Computed values

Calculations on FeSi (C2/m) with r2SCAN yield a convex hull distance ΔE_hull of 89 meV/atom, an E_coh of 4.85 eV per atom, a total DOS at the Fermi energy of 0.33 per eV per atom, a Sommerfeld parameter γ from the bare DOS at EF of 1.58 mJ/(mol K²) and a density of 6.31 g/cc. Experiment gives FeSi (P213) a density of 6.1 g/cm³. Experiment gives FeSi (cubic, P213) a Sommerfeld coefficient of 5.1 mJ/(mol K²) (linear term below 0.1 K, from defect-induced carriers). With r2SCAN, we obtain for Ba2MgRh4Sn3 (P-4m2) a convex hull distance ΔE_hull of 61 meV/atom, an E_coh of 4.34 eV per atom, a total DOS at the Fermi energy of 0.46 per eV per atom, a Sommerfeld parameter γ from the bare DOS at EF of 10.8 mJ/(mol K²), a density of 7.72 g/cc and a spin-orbit-corrected formation energy per atom of -0.609 eV per atom.